Calculated properties

Task: estimate the band alignment in G0W0 (on r²SCAN's bands) result for the (110) surface of lead titanium oxide Pb3TiO6 in C2/m.
Answer: surface G₀W₀ ionization energy (IE) of the lowest-energy facet 5.47 eV and surface electron affinity χ at the G_0W_0 level 3.22 eV

Task: estimate the GGA-PBEsol result for Rb3ErV2O8 in P-3m1 (+1.2% biaxial strain in the (11-20) plane) (remark: not the ground state).
Answer: largest atomic spin magnetic moment 2.878 Bohr magnetons, energy difference ΔE with respect to the unstrained lattice 0.950 meV atom⁻¹ and mean in-plane stress σ∥ (positive = tensile) 1.020 GPa

Q: What does r²SCAN give for Na5Pr4Ge4O16F in I-4?
A: The highest polar LO phonon frequency is 835 cm⁻¹.

Task: estimate the r²SCAN+rVV10 result for the potassium lithium lanthanum chloride KLi2LaCl6 in R3.
Answer: principal EFG component Vzz at the K site 1.47 ×10²¹ V/m², EFG asymmetry parameter η at the K site 0.00, unsigned quadrupole coupling constant (QCC) of K 2.14 MHz, highest NQR transition frequency for K 1.07 MHz, principal EFG component Vzz at the La site 7.39 ×10²¹ V/m² and EFG asymmetry parameter η at the La site 0.00

Q: What does r²SCAN+rVV10 give for C16H14Cl2O3 in P2_1?
A: The distance to the convex hull is 199 meV atom⁻¹, the E_coh is 5.00 eV/atom and the density is 1.61 g/cm3.

Task: estimate the r²SCAN+U result for AgO11P3V2 in C2/c.
Answer: B/G 2.14, longitudinal sound velocity vL 6.59 km/s, vt 3.54 km/s, mean sound velocity vm 3.95 km/s, Debye temperature θD 519 K and amorphous limit of the lattice thermal conductivity 1.5 W/mK

Task: estimate the LDA result for scheelite O4SrW in I4_1/a.
Answer: lattice parameter along the a axis 5.338 angstrom and cell parameter along the c axis 11.576 angstrom
Experiment gives it a = 5.41, c = 11.92 Å (H0_4 type).

Q: What does r²SCAN+rVV10 give for AgAuSe3Te in P2_1/m?
A: The Ag 4d partial density of states at the Fermi level per eV per Ag atom is 0.010, the Au 5d partial density of states at the Fermi level per eV per Au atom is 0.013, the Te 5s partial density of states at the Fermi level per eV per Te atom is 0.00, the Te 5p partial density of states at the Fermi level per eV per Te atom is 0.032 and the Se 4p partial density of states at the Fermi level per eV per Se atom is 0.024.

Q: What does GGA-PBEsol give for intermetallic Ca6ZnGa in I4/mmm?
A: The stiffness matrix element C33 is 36.49 GPa, the stiffness matrix element C44 is 19.98 GPa, the Poisson's ratio (Voigt–Reuss–Hill average) is 0.221, the longitudinal wave velocity of the polycrystalline aggregate is 4.431 km/s, the transverse elastic wave velocity in the polycrystal is 2.651 km/s and the θD from the mean sound velocity is 275.8 K.

Q: What does r²SCAN+U+rVV10 give for RbK2MnCl6 in P21/c?
A: The formation enthalpy is -1.85 eV/atom.

Q: What does r²SCAN+rVV10 with HSE06 band edges give for Li on Zn's site in HgZnSe2 in Pna21 (in the growth that favours it most)?
A: The ΔHf (EF = E_VBM + Eg/2) is 0.28 eV.

Q: What does r²SCAN+U give for FeGa2(PO4)3 in C2?
A: The stiffness matrix element C44 is 29.7 GPa, the stiffness matrix element C55 is 31.5 GPa, the stiffness matrix element C66 is 18.8 GPa, the stiffness matrix element C15 is 4.3 GPa, the stiffness matrix element C25 is -3.1 GPa and the stiffness matrix element C35 is -1.6 GPa.